| Compound | Symmetry | Case | Method | Result |
|---|---|---|---|---|
| O$_{12}$Sr$_{4}$Ti$_{3}$Zr | Pmmm | electron transport | HSE06 + spin-orbit coupling | 900 K Seebeck coefficient when doped to 1e+18 carriers per cubic centimeter -740 μV K⁻¹; 900 K Seebeck coefficient when doped to 1e+19 carriers per cubic centimeter -542 μV K⁻¹; 900 K Seebeck coefficient when doped to 1e+20 carriers per cubic centimeter -345 μV K⁻¹; 900 K Seebeck coefficient when doped to 1e+21 carriers per cubic centimeter -159 μV K⁻¹ |
| weberite-type Ag$_{2}$CrF$_{7}$Mg | - | - | r2SCAN+U | electron DOS effective mass 0.63 mₑ; conduction band effective density of states N$_{c}$ at 300 K 1.2e+19 cm^-3; gap to the next-higher conduction band in the same spin channel 1.21 eV; effective mass of a hole (m*$_{h}$) 11 mₑ; hole DOS effective mass 14 mₑ; effective density of states for holes at T = 300 K 1.3e+21 cm^-3 |
| BaC6 | P63/mmc | partner: Mg(0001) | r²SCAN | W$_{adh}$ with Mg(0001) (DFT, r²SCAN) 0.87 J m⁻² |
| Lu$_{4}$SSe$_{5}$ | P-1 | - | PET-MAD-S 1.6 (machine-learned potential) | wavenumber of the lowest-lying optical phonon at the Brillouin zone centre (negative if imaginary) 61.48 cm⁻¹ |